DFT results

crystal & symmetry & method & density of states within about 0.2 eV of the Fermi level [states/eV per atom] & shear modulus (Hill average) [GPa] & Young's modulus (Hill average) [GPa] & elastic constant C11 [GPa] & elastic constant C12 [GPa] & elastic constant C13 [GPa] \\
\hline
HfNiGe & P63mc & PBEsol & 0.248 & 93.20 & 234.5 & 293.1 & 124.8 & 96.01 \\